{"formula": "tetragonal TiFe4Si3", "sg": "P4/mmm", "case": "holes", "xc": "HSE06 + spin-orbit coupling", "maximum power factor divided by relaxation time at 300 K [×10¹⁰ W/(m K² s)]": 14, "maximum power factor divided by relaxation time at 600 K [×10¹⁰ W/(m K² s)]": 35}
{"formula": "Co4Ni3Ag", "sg": "P2/m", "xc": "MACE-MPA-0 (machine-learned potential)", "bulk modulus [GPa]": 190}